Q: What does DFT (r2SCAN) give for diamond(110) with a PdCu3 overlayer?
A: The specific interfacial energy is 4.23 J/m2.

Task: estimate the DFT (r2SCAN) result for Sc5Si3 on Si(001), with segregated As.
Answer: specific interfacial energy 0.63 J/m2

Task: estimate the DFT (r2SCAN) result for TaPt2 on AlGaSb2(001).
Answer: specific interfacial energy 0.37 J/m2

Q: What does DFT (r2SCAN) give for ZnO(10-10) with a Mg3La overlayer?
A: The specific interfacial energy is -3.35 J/m2.

Task: estimate the DFT (r2SCAN) result for CdTe(001) with a Gd overlayer.
Answer: specific interfacial energy -1.84 J/m2

Task: estimate the DFT (r2SCAN) result for Si(111) with a Ca5Si3 overlayer, with interfacial In.
Answer: specific interfacial energy 0.33 J/m2

Task: estimate the DFT (r2SCAN) result for YIr on 3C-SiC(001).
Answer: specific interfacial energy 1.51 J/m2

Q: What does DFT (r2SCAN) give for InGaAs2(110) with a PdIn overlayer?
A: The specific interfacial energy is 0.72 J/m2.

Task: estimate the DFT (r2SCAN) result for MgB2 on α-Ga2O3(0001).
Answer: specific interfacial energy -2.89 J/m2

Q: What does DFT (r2SCAN) give for ZnS(001) with an Yb3Si5 overlayer?
A: The specific interfacial energy is -0.566 J/m2.

Task: estimate the DFT (r2SCAN) result for ReB2 on ZnS(001).
Answer: specific interfacial energy 2.82 J/m2

Q: What does DFT (r2SCAN) give for InGaAs2(001) with an YPt3 overlayer?
A: The specific interfacial energy is 0.32 J/m2.

Task: estimate the DFT (r2SCAN) result for ZrNi2Si2 on Si(110).
Answer: specific interfacial energy 1.30 J/m2

Q: What does DFT (r2SCAN) give for GaN(10-10) with a LaCu2 overlayer?
A: The specific interfacial energy is 0.22 J/m2.

Task: estimate the DFT (r2SCAN) result for W on CdZnTe2(001).
Answer: specific interfacial energy 1.92 J/m2

Q: What does DFT (r2SCAN) give for TaSi2 on AlN(0001)?
A: The specific interfacial energy is 2.50 J/m2.

Task: estimate the DFT (r2SCAN) result for α-Ga2O3(0001) with a MgIr2 overlayer.
Answer: specific interfacial energy -0.07 J/m2

Q: What does DFT (r2SCAN) give for CdSe(0001) with a Ta5Si3 overlayer?
A: The specific interfacial energy is 1.02 J/m2.

Task: estimate the DFT (r2SCAN) result for CdS(000-1) with a CaPb3 overlayer.
Answer: specific interfacial energy -1.20 J/m2

Task: estimate the DFT (r2SCAN) result for CdS(000-1) with a Tl overlayer.
Answer: specific interfacial energy 0.16 J/m2

Q: What does DFT (r2SCAN) give for BP(001) with a Hf overlayer?
A: The specific interfacial energy is -0.15 J/m2.

Q: What does DFT (r2SCAN) give for CaGe on Ge(001)?
A: The specific interfacial energy is 0.631 J/m2.

Task: estimate the DFT (r2SCAN) result for AlN(0001) with a CaSi overlayer.
Answer: specific interfacial energy 1.65 J/m2

Task: estimate the DFT (r2SCAN) result for Ge(001) with a CuAl overlayer.
Answer: specific interfacial energy 1.03 J/m2